DFT results

We ran r²SCAN with HSE06 band edges on N<sub>S</sub> in shandite-type Co<sub>3</sub>InSnS<sub>2</sub> (growth conditions giving the lowest defect formation energy) and found that its formation energy with Fermi level in mid gap is 1.85 eV.

We ran r²SCAN+rVV10 on La5CuBi3 [P63/mcm] and found that its states at the Fermi level per eV per atom of its element (La 5d) is 1.14, its states at the Fermi level per eV per atom of its element (La 4f) is 0.098, its states at the Fermi level per eV per atom of its element (Cu 3d) is 0.065, its states at the Fermi level per eV per atom of its element (Bi 6s) is 0.010 and its states at the Fermi level per eV per atom of its element (Bi 6p) is 0.093.

We ran DFT (r2SCAN) on Y2VMoSi2C [Cm] and found that its elastic constant (C46) is 6.8 GPa.

When tetragonal Sr<sub>3</sub>Ta<sub>5</sub>O<sub>15</sub> [P4/mbm] is calculated with DFT (r2SCAN), the mean Bader basin volume (Sr) is 17.1 Å³, the mean Bader basin volume (Ta) is 9.1 Å³ and the mean Bader basin volume (O) is 14.0 Å³.

When hexagonal BaRh<sub>6</sub>Ge<sub>4</sub> [P-6m2] is calculated with DFT (r2SCAN), the width of hyperbolic range is 0.00 eV and the mean interband ε2 from 800 to 2500 nm is 35.

We ran hybrid DFT (HSE06) on monoclinic Ti<sub>4</sub>Se<sub>3</sub>S [C2] and found that its energy of formation is -1.34 eV/atom.

When tetragonal AgCuPtF<sub>6</sub> [P4<sub>2</sub>nm] is calculated with DFT (r2SCAN), the nearest neighbours (Pt–F) is 2.00 Å, the nearest neighbours (Cu–F) is 2.08 Å and the nearest neighbours (Ag–F) is 2.30 Å.

When FePt2Zn [P4/mmm] (-1.2% biaxial strain in the (001) plane) is calculated with MACE-MPA-0 (machine-learned potential), the volume is 14.2 Å³/atom.

When F on O's site next to a vacancy of O in rutile GeO2 [P42/mnm] is calculated with DFT (r2SCAN), the lowest energy found relative to the nearest pair (charge +3, 3.76 Å apart) is 0.54 eV, the lowest energy found relative to the nearest pair (charge +3, 3.82 Å apart) is 0.81 eV, the lowest energy found relative to the nearest pair (charge +3, 4.3 Å apart) is -0.04 eV and the lowest energy found relative to the nearest pair (charge +3, 4.41 Å apart) is -0.07 eV.

We ran DFT (r2SCAN) on trisodium oxybromide antiperovskite and found that its energy above hull is 0.0 meV/atom, its cohesive energy is 3.04 eV/atom and its density is 2.93 g/cm³.

When monoclinic Ba<sub>2</sub>Pd(PO<sub>4</sub>)<sub>2</sub> [C2/m] is calculated with DFT (r2SCAN), the electrons per atom (filled shells, Ba 5p) is 5.9, the band centre from the valence band top (filled shells, Ba 5p) is -11.00 eV, the electrons per atom (filled shells, Pd 4d) is 8.6, the band centre from the valence band top (filled shells, Pd 4d) is -1.35 eV, the electrons per atom (filled shells, P 3p) is 1.1 and the band centre from the valence band top (filled shells, P 3p) is -5.65 eV.

We ran DFT (r2SCAN) on cubic Cs<sub>2</sub>RbYF<sub>6</sub> [Fm-3m] and found that its electrons per atom (filled shells, Cs 5p) is 5.9, its band centre from the valence band top (filled shells, Cs 5p) is -4.81 eV, its electrons per atom (filled shells, Rb 4p) is 6.0, its band centre from the valence band top (filled shells, Rb 4p) is -6.19 eV, its electrons per atom (filled shells, Y 4d) is 1.0 and its band centre from the valence band top (filled shells, Y 4d) is -1.11 eV.

We ran DFT (r2SCAN) on cubic Ni<sub>2</sub>GaGe [Fm-3m] and found that its volume is 12.2 Å³/atom.

When orthorhombic La<sub>3</sub>LuCo<sub>4</sub>Sn<sub>2</sub> [Amm2] (under 4.5 GPa) is calculated with DFT (PBEsol), the lattice constant a is 3.898 Å, the lattice constant b is 9.830 Å, the lattice constant c is 10.04 Å, the density is 9.190 g/cm³, the mean distance to the nearest neighbour is 2.578 Å and the shortest distance from Sn to its first shell of neighbours is 2.716 Å.

When NpNiRu [Imma] is calculated with DFT (r2SCAN), the shear modulus is 46 GPa and the Young's modulus is 126 GPa.

When rhombohedral Pd<sub>6</sub>Cu<sub>3</sub>Ag<sub>2</sub> [R-3m] is calculated with DFT (r2SCAN), the interband ε2 (0.5 eV) is 45, the interband ε2 (0.75 eV) is 37, the interband ε2 (1 eV) is 31, the interband ε2 (1.25 eV) is 25, the interband ε2 (1.5 eV) is 21 and the interband ε2 (2 eV) is 16.